Ba2Mg3Al (space group R-3m) / DFT (r2SCAN) / density of states at the Fermi energy: 0.83 per eV per atom
Ag3CeI8 (space group #166) / r2SCAN+rVV10 / density of states at the Fermi energy: 0.75 per eV per atom
RuRh2Pt6 (space group C2/m) / DFT (r2SCAN) / density of states at the Fermi energy: 1.45 per eV per atom
Rh2SrSb2 (space group #12) / DFT (r2SCAN) / density of states at the Fermi energy: 0.37 per eV per atom